Calculated properties

formula & symmetry & functional & result \\
\hline
rhombohedral K$_{3}$Y$_{3}$TiSe$_{8}$ & R-3m & r²SCAN with spin–orbit coupling & valence spin splitting 0.00 meV; valence spin splitting coefficient α 0.00 eV Å; conduction spin splitting 0.00 meV; conduction spin splitting coefficient α 0.00 eV Å \\
triclinic C$_{13}$H$_{12}$Cl$_{3}$N$_{3}$Zn & P-1 & r²SCAN with spin–orbit coupling & valence spin splitting 0.00 meV; valence spin splitting coefficient α 0.00 eV Å; conduction spin splitting 0.00 meV; conduction spin splitting coefficient α 0.00 eV Å \\
monoclinic Ba$_{2}$AcSbO$_{6}$ & C2/m & r²SCAN with spin–orbit coupling & valence spin splitting 0.00 meV; valence spin splitting coefficient α 0.00 eV Å; conduction spin splitting 0.00 meV; conduction spin splitting coefficient α 0.00 eV Å \\
tetragonal SrZnPH & P4/nmm & r²SCAN with spin–orbit coupling & valence spin splitting 0.00 meV; valence spin splitting coefficient α 0.00 eV Å; conduction spin splitting 0.00 meV; conduction spin splitting coefficient α 0.00 eV Å \\
tetragonal K$_{2}$SrV$_{4}$O$_{12}$ & P4/nbm & r²SCAN with spin–orbit coupling & valence spin splitting 0.00 meV; valence spin splitting coefficient α 0.00 eV Å; conduction spin splitting 0.00 meV; conduction spin splitting coefficient α 0.00 eV Å \\
trigonal CaAlSiH & P3m1 & r²SCAN with spin–orbit coupling & valence spin splitting 0.00 meV; valence spin splitting coefficient α 0.05 eV Å; conduction spin splitting 0.00 meV \\
SrB4Se7 & Pmn21 & r²SCAN with spin–orbit coupling & valence spin splitting 3 meV; conduction spin splitting 0.00 meV \\
orthorhombic KUO$_{3}$Br & Cmcm & r²SCAN with spin–orbit coupling & valence spin splitting 0.00 meV; valence spin splitting coefficient α 0.00 eV Å; conduction spin splitting 0.00 meV; conduction spin splitting coefficient α 0.00 eV Å \\